crystal & symmetry & case & functional & remark & result \\
\hline
Cd4ZnSe2Te3 & Imm2 & (010) surface, 4.4 Å film & MACE-MPA-0 (machine-learned potential) & - & γ_surf 0.2 J/m^2 \\
TiW6O2N10 & C2/m, no. 12 & - & HSE06 hybrid DFT & - & HSE06 bulk modulus 286 GPa; HSE06 shear modulus G 200 GPa; HSE06 Young's modulus 486 GPa; acoustic impedance Z 79.6 MRayl \\
La6Rh2Ir & P21/c, no. 14 & - & r2SCAN meta-GGA & - & volume per atom 31 Å³ per atom \\
BaSrPtGe & R3m, no. 160 & - & MACE-MPA-0 (machine-learned potential) & - & frequency of the lowest Γ-point optical mode (negative values denote imaginary frequencies) 55.38 1/cm \\
LiMgInCl6 & P-31c, no. 163 & - & r2SCAN meta-GGA & - & formation energy from the elements -1.8 eV atom⁻¹ \\
Bi2OSe2 & Cmc21 & - & HSE06 with spin–orbit coupling & - & intrinsic electrical conductivity divided by the relaxation time at 600 K 0.0015 ×10¹⁸ per Ω m s; intrinsic electrical conductivity divided by the relaxation time at 900 K 0.038 ×10¹⁸ per Ω m s \\
InGaSe3 & P61, no. 169 & - & r2SCAN+rVV10 & - & valence-band separation E_v1 − E_v2 0.00 eV \\
FeGa3 & P42/mnm & Na substituting for Fe, 1 in 8 & r2SCAN+rVV10 & doubtful & computed energy gap between occupied and unoccupied states 0.000 eV \\
IrPt3Ge4 & Pm, no. 6 & - & r2SCAN meta-GGA & - & formation energy from the elements -0.5 eV atom⁻¹ \\
Cs6Mn3Cl14 & P3 & - & r2SCAN+U+rVV10 & - & Curie–Weiss temperature -0.48 K \\
LiO3 & Imm2 & - & HSE06 hybrid DFT & - & electronic density of states near the Fermi level (within about 0.4 eV) 0.133 states/eV per atom \\
Mg14CoVO16 & P4/mmm, no. 123 & - & r2SCAN+U & - & energy above the hull (EAH) 35 meV per atom; ρ 3.91 g/cm3 \\